DFT results

When tetragonal In2SbTe (P4/mmm) is calculated with r2SCAN meta-GGA, the magnetic moment per formula unit is 0.00 μB.
We ran r²SCAN+rVV10 on monoclinic Al2FeZnTe6 (P2) and found that its magnetic moment per formula unit is 0.11 μB.
When ZrOsTe (F-43m) is calculated with r²SCAN+rVV10, the magnetic moment per formula unit is 0.00 μB.
When YScGe (P4/nmm) is calculated with DFT (PBE), the magnetic moment per formula unit is 0.00 μB.
We ran r2SCAN meta-GGA on MgZnTeSe (R3m) and found that its magnetic moment per formula unit is 0.00 μB.
We ran r²SCAN+rVV10 on rhombohedral Al2Ca3O6 (R-3) and found that its magnetic moment per formula unit is 0.00 μB.
When Bi2NiAlO6 (R3) is calculated with DFT (PBEsol) (remark: other calculations of this phase find no net moment), the magnetic moment per formula unit is 1.0 μB.
We ran r2SCAN meta-GGA on tetragonal Zr2GeO2 (I4/mmm) (remark: the magnetic order is undecided) and found that its magnetic moment per formula unit is 0.37 μB.
We ran r2SCAN meta-GGA on pyrite PtP2 and found that its magnetic moment per formula unit is 0.00 μB.
We ran r²SCAN+rVV10 on hexagonal Ta3Te4 (P63/m) and found that its magnetic moment per formula unit is 0.00 μB.
We ran r2SCAN meta-GGA on Pd4PbAs3 (Imm2) and found that its magnetic moment per formula unit is 0.00 μB.
When trigonal CrRbF3 (P3121) is calculated with r²SCAN+U+rVV10, the magnetic moment per formula unit is 4.0 μB.
When full-Heusler MnRh2Sb (Fm-3m) is calculated with DFT (PBEsol), the magnetic moment per formula unit is 4.72 μB.
We ran r2SCAN meta-GGA on orthorhombic TiBe2O4 (Cmce) and found that its magnetic moment per formula unit is 0.00 μB.
When monoclinic Pb2P2Se6 (P21/c) is calculated with HSE06+D3, the magnetic moment per formula unit is 0.00 μB.
When HfMnNi6 (P4/mmm) is calculated with r2SCAN meta-GGA, the magnetic moment per formula unit is 5.87 μB.
We ran DFT (PBEsol) on monoclinic Co2YbO4 (P2/m) (remark: 4f moments left out) and found that its magnetic moment per formula unit is 0.01 μB.
When hexagonal PtNi (P-6m2) is calculated with revPBE, the magnetic moment per formula unit is 1.08 μB.
We ran r²SCAN+rVV10 on rhombohedral UK7S6 (R3) and found that its magnetic moment per formula unit is 0.00 μB.
When hexagonal MoTi3Zr3Sb2 (P-62m) is calculated with r2SCAN meta-GGA (remark: the magnetic order is undecided), the magnetic moment per formula unit is 0.00 μB.
We ran rev-vdW-DF2 on tetragonal Ru5AgCo4 (P4/mmm) (remark: doubtful; another spin order may be lower) and found that its magnetic moment per formula unit is 3.00 μB.
We ran r2SCAN meta-GGA on hexagonal Al9Mn2Sr (P6/mmm) and found that its magnetic moment per formula unit is 3.53 μB.
We ran DFT (PBE) on MnW2O7 (R-3) and found that its magnetic moment per formula unit is 0.00 μB.
We ran r²SCAN+rVV10 on tetragonal NbSiAs (P4/nmm) and found that its magnetic moment per formula unit is 0.00 μB.